Task: estimate the PBEsol result for Cu2B2SSe3 (Pc) (remark: doubtful: it relaxed to a cell whose proportions differ from the given one's by over 8%).
Answer: volume of the conventional unit cell 252.5 Å³, number of formula units Z 2 and volume per atom 15.78 Å³

Task: estimate the PBEsol result for Au5As (R32).
Answer: volume of the conventional unit cell (hexagonal axes, 18 atoms) 310.0 Å³ and volume per atom 17.22 Å³

Task: estimate the MACE-MPA-0 (machine-learned potential) result for Pd2Ni2GeSi (P4mm).
Answer: volume of the conventional unit cell (6 atoms) 80.39 Å³

Task: estimate the HSE06 result for Sc2PS (Pmmn).
Answer: unit cell volume 144.8 Å³ and number of formula units Z 2